At the r²SCAN level, FeRu4Ga3 in P4/mmm shows a unit cell volume of 106.7 Å³ and a number of formula units Z of 1.

At the r²SCAN level, Ba2SrIn2As2P2 in Cm shows a cell volume (Z = 2) of 529.3 Å³.

At the rVV10 level, CH3N3O2S in P-1 shows a volume of the conventional unit cell of 223.3 Å³ and a number of formula units Z of 2.

According to SCAN+rVV10, PdSnS in Pca21 has a volume of the conventional unit cell (Z = 4) of 230.7 Å³.

According to r²SCAN, KBaI3 in P4/mbm has a volume of the conventional unit cell of 549.7 Å³, a number of formula units Z of 2 and a volume per atom of 54.97 Å³.

At the PBEsol level, CsKBi2O6 in Fm-3m shows a volume of the conventional unit cell of 625.4 Å³, a number of formula units Z of 4 and a volume per atom of 15.63 Å³.

At the r²SCAN level, CaSc2SiO6 in Cc shows a cell volume of 501.9 Å³ and a number of atoms in the cell of 40.

According to PBEsol, GeBiSbTe4 in I-4m2 has a unit cell volume (14 atoms) of 440.3 Å³ and a volume per atom of 31.45 Å³.

According to PBE, Cu2AgZn in Fm-3m has a cell volume (16 atoms) of 225.1 Å³.

At the r²SCAN level, RhPd2Sn4 in R-3m shows a unit cell volume (hexagonal axes, 21 atoms) of 437.9 Å³.

At the PET-OMAD-S (machine-learned potential) level, ordered MgS0.5Se0.5 in R3m shows a unit-cell volume (hexagonal axes) of 291.4 Å³ and a number of atoms in the cell of 12.

According to PET-OMat-S (machine-learned potential), LaCoZn6 in P4/mmm (remark: not the ground state) has a cell volume V of 144.7 Å³ and a number of atoms in the cell of 8.

At the r²SCAN level, BaLa2Hg3 in P4/mmm shows a unit cell volume of 189.8 Å³ and a number of atoms in the cell of 6.

At the LDA level, LiAu2Sb2 in I4/mmm shows a volume of the unit cell (10 atoms) of 236.9 Å³.

At the r²SCAN level, MgB2C2 in Pmc21 shows a unit cell volume of 95.30 Å³, a number of atoms in the cell of 10 and a volume per atom of 9.530 Å³.

According to SevenNet-0 (machine-learned potential), ordered Sr0.5Ca0.5CuBi2 in P4mm has a unit cell volume (8 atoms) of 221.0 Å³ and a volume per atom of 27.62 Å³.

According to PBE, RuNi3Si8 in Cmmm has a conventional cell volume of 332.2 Å³ and a number of atoms in the cell of 24.

According to HISS, Ca3Sn in Pm-3m has a conventional cell volume (Z = 1) of 127.0 Å³.

At the PBEsol level, ZnAsP in P3m1 shows a volume of the unit cell of 50.89 Å³ and a number of atoms in the cell of 3.

At the revTPSS level, Ni2GaSi3 in Pn-3m shows a unit-cell volume (Z = 2) of 158.6 Å³.

At the PBEsol level, ZrTi2NbGe2 in P4mm shows a unit-cell volume of 100.5 Å³ and a number of atoms in the cell of 6.

According to r²SCAN, CaMgPd2Si2 in P-3m1 has a unit cell volume (6 atoms) of 109.2 Å³.

According to LDA, PdTeI2 in P21/m (remark: doubtful: this method may have relaxed the cell to another structure than the given one) has a cell volume V of 230.1 Å³ and a number of atoms in the cell of 8.

According to MS2, Pb3Ge5 in P3m1 has a unit cell volume of 234.0 Å³ and a number of formula units Z of 1.

According to r2SCAN+rVV10, ZrNi6In2Ga4 in P6/mmm has a unit cell volume of 180.6 Å³ and a number of atoms in the cell of 13.

At the r²SCAN level, (AsH2Cl)(PH2Cl) in P1 shows a cell volume V of 148.3 Å³ and a number of atoms in the cell of 8.

According to RPBE, monoclinic zinc diarsenide has a unit-cell volume (Z = 8) of 601.9 Å³.

At the LDA level, iron monosulfide in P63/mmc shows a volume of the unit cell (Z = 2) of 46.04 Å³ and a volume per atom of 11.51 Å³.

At the MACE-MPA-0 (machine-learned potential) level, cubic perovskite europium(II) titanate shows a unit-cell volume of 61.23 Å³ and a number of atoms in the cell of 5.

According to r2SCAN+U, FrMn(HSO4)(SO4)·2H2O in P1 has a conventional cell volume (19 atoms) of 243.2 Å³.

At the BEEF-vdW level, MgPt2In in Pmm2 shows a cell volume of 70.01 Å³ and a number of formula units Z of 1.

According to AM05, PbSi5Ge6 in P3m1 has a cell volume (12 atoms) of 275.8 Å³.